Y4RuSe3 in Cmmm was studied in r2SCAN, where its R at λ = 450 nm equals 36 %, its R at λ = 550 nm equals 38 %, its R at λ = 633 nm equals 32 % and its R at λ = 650 nm equals 32 %.
Within r2SCAN, LiMgCu12Al2 in Imm2 (-1.6% biaxial strain parallel to (010)) is found to have a cell volume per atom of 12 A^3/atom.
Within r²SCAN+U, Rb2LaCeO4 in P2/m is found to have a distance to the convex hull of 0.0 meV atom⁻¹ and a crystallographic density Dx of 5.48 g/cc.
SrCa5Po6 in C2/m was studied in r²SCAN+rVV10, where its distance to the convex hull equals 5 meV atom⁻¹, its cohesive energy Ec equals 3.96 eV atom⁻¹, its crystallographic density Dx equals 6.07 g/cc and its formation energy with SOC equals -1.537 eV atom⁻¹.
CsTcBr6 in C2/m was studied in r²SCAN+rVV10, where its density of electronic states at εF equals 0.54 per eV per atom.
Zr6Ag3AlIn2 in Cmmm was studied in r2SCAN, where its cell volume per atom equals 20 A^3/atom.
Nb2Mo2C3 in C2/m was studied in PBEsol, where its bulk modulus equals 228 GPa.
KSrY(BO3)2 in P2_1/m was studied in r2SCAN, where its E_form equals -3.1 eV atom⁻¹.
Within QSGW with the vertex, CdAs2O6 in P-31m is found to have an Eg (QSGW with vertex corrections) of 5.63 eV and a vertex-corrected QSGW direct band gap of 6.14 eV.
Within a hydrogen-like model (on r²SCAN's band mass), a phosphorus atom occupying an oxygen lattice site in Bi2O2Te in I4/mmm (remark: a hydrogen-like estimate) is found to have a defect acceptor level above the valence band edge of 0.00 eV and a deepest defect level measured from the nearest band edge of 0.00 eV.
Within r2SCAN, Na2CuScF7 in Pnma is found to have a distance to the convex hull of 13 meV atom⁻¹, a cohesive energy Ec of 4.62 eV atom⁻¹ and a crystallographic density Dx of 3.46 g/cc.
Within r²SCAN+rVV10 shifted to the HSE06 gap, Rb3ErY2Se6 in C2/m is found to have a refractive index along c* at a wavelength of 589 nm of 2.30, a RI at 589 nm (along b) of 2.43 and a na(589 nm) of 2.43.
La2NiTiO6 in P21/c was studied in Boltzmann equation in r²SCAN+U, where its off-diagonal share of the phonon thermal conductivity at room temperature in an r2SCAN+U BTE calculation equals 11.00 % and its mean phonon Γ/ω at room temperature (r2SCAN+U BTE) equals 2.90 %.
Within r2SCAN, SrLa2Nb2WO12 in C2/c is found to have an elastic shear modulus of 32 GPa and a Young's modulus of elasticity of 87 GPa.
Within r²SCAN+rVV10, a film of RbSmSe2(10-14) on SrBi2O4(100) is found to have an ideal work of separation of 0.38 J m-2, a minimum atom–atom distance between film and substrate of 2.51 Å and an interface dipole (ID) of 0.48 eV.
Nb4AlB in P4/mcc was studied in r2SCAN, where its L* value equals 81, its colour parameter a* equals 0.00, its CIELAB b* equals 2 and its CIELAB chroma equals 2.
Within r2SCAN, Rb5TcO4F2 in Amm2 is found to have an E_form of -2.1 eV atom⁻¹.
Within r2SCAN, Y3PtGe3 in C2/m is found to have a Drude plasma frequency of 2.55 eV, a root mean square (RMS) electron velocity on the Fermi surface of 3.34 ×10⁵ m/s, a bulk resistivity × electron mean free path of 26.8 ×10⁻¹⁶ Ω m², a minimum unscreened plasma frequency of 2.20 eV, a plasma frequency along the direction where it is highest of 2.88 eV and a product of bulk resistivity and mean free path (ρ0λ) along the optimal axis of 20.7 ×10⁻¹⁶ Ω m².
Within r²SCAN + SOC, CuGePS in R3m (remark: The undoped crystal's own electrons and holes change the coefficient by 10 μV/K or more up to 10¹⁹ per cm³ at 300 K, up to 10²⁰ at 600 K and up to 10²⁰ at 900 K, and the second set's often at heavier doping and lower temperature too. Those values, of which some even have their sign reversed, hang on the gap, and on giving electrons and holes the same relaxation time. r2SCAN usually makes a gap too narrow. HSE06 gives these bands a gap of 0.63 eV) is found to have an undoped conductivity σ divided by scattering time τ at room temperature of 1.5 ×10¹⁸ per Ω m s, an undoped conductivity σ divided by scattering time τ at 600 K of 5.9 ×10¹⁸ per Ω m s and an undoped conductivity σ divided by scattering time τ at 900 K of 12 ×10¹⁸ per Ω m s.
Within MACE-MPA-0 (machine-learned potential), HfNi7 in P-6m2 is found to have a lowest Γ-point phonon frequency excluding acoustic modes (imaginary reported as negative) of 87.75 cm^-1.
Within r²SCAN+rVV10, CsTiSe2 in C2/c is found to have a nearest-neighbour bond length d(Ti–Se) of 2.45 Å and a nearest-neighbour bond length d(Cs–Se) of 3.73 Å.
Sr2Ti3O8 in C2/m (start: r²SCAN, carriers: electrons) was studied in G0W0 from r²SCAN, with spin-orbit coupling where it matters, averaged at 300 K, over all directions, where its average electron effective mass (G0W0) equals 0.80 m₀.
TiReS4 in P-3m1 (at 2 gigapascals) was studied in rev-vdW-DF2, where its lattice parameter a equals 3.255 Å, its c-axis length equals 23.00 Å, its crystallographic density Dx equals 5.701 g/cc, its mean nearest-neighbor separation equals 2.404 Å, its shortest center-to-vertex distance in the Ti coordination polyhedron equals 2.399 Å and its largest Ti–ligand distance in the first coordination shell equals 2.428 Å.
Within r2SCAN, a CrCo2Pt4(001) slab in C2/m (slab: large) is found to have a r2SCAN-calculated hydrogen adsorption energy ΔE_H of -0.50 eV, a r2SCAN-calculated oxygen adsorption energy ΔE_O of 0.99 eV and a r²SCAN adsorption energy difference ΔE_H* − ΔE_O* of -1.48 eV.
A vacancy on the silicon sublattice adjacent to a titanium atom occupying a silicon lattice site in 4H-SiC in P6_3mc was studied in HSE06 (remark: Ti_Si–v_Si(0) can rearrange into a lower defect; Ti_Si–v_Si can rearrange into a lower defect; another spin is within 0.1 eV), where its magnetic moment (q = 0) equals 0 Bohr magnetons.
NiPdO3 in R-3 was studied in r²SCAN+U, where its ΔE to next VB (same spin) equals 0.01 eV.
Within r2SCAN, SrMnRhAs2 in I-4m2 is found to have a second-order elastic constant C11 of 129 GPa, a second-order elastic constant C12 of 39.7 GPa, a second-order elastic constant C13 of 54.4 GPa, a second-order elastic constant C33 of 78.4 GPa, a second-order elastic constant C44 of 29.9 GPa and a second-order elastic constant C66 of 35.3 GPa.
Within rVV10, a 2D sheet of CrSCl in Pmmn (1-layer) is found to have a cleaving energy of 0.3 J m-2.
SrSnO3 in R-3 was studied in r2SCAN, where its Fröhlich coupling constant α for electrons equals 1.74, its electron polaron binding energy Ep equals 108 meV, its electron-polaron mass m_pol equals 0.52 m₀, its Frohlich coupling strength for holes equals 4.70, its binding energy of the hole polaron equals 307 meV and its average LO phonon energy equals 61 meV.
MgNi2O4 in I41/a was studied in r²SCAN+U, where its maximum phonon frequency equals 694 cm^-1, its highest zone-center longitudinal optical phonon frequency equals 684 cm^-1, its phonon band center equals 405 cm^-1, its equivalent Debye temperature for the first phonon frequency moment equals 777 K, its widest phononic band gap equals 0 cm^-1 and its zero-point vibrational energy (ZPVE) equals 75.3 meV atom⁻¹.
C6H6As2Cl4N2 in P-1 was studied in HSE06, where its theoretical bandgap equals 3.8 eV.
Within r²SCAN+U, AlCrAsO6 in P-31c is found to have a L* value of 35, a colour parameter a* of 6, a CIELAB b* of -8 and a CIELAB chroma of 10.